Crystal & Symmetry & Method & Result \\
\hline
Ca2Rh4CuSb3 & P-4m2 & DFT (r2SCAN) & theoretical Eg^SOC 0.00 eV \\
CsGeNbS₅ & P1̄ & r²SCAN + SOC & valence-band spin-splitting energy 0.00 meV; linear-in-k valence-band spin-splitting parameter 0.00 eV Å; spin splitting of the conduction band 0.00 meV; SOC-induced spin-splitting parameter α (conduction band) 0.00 eV Å \\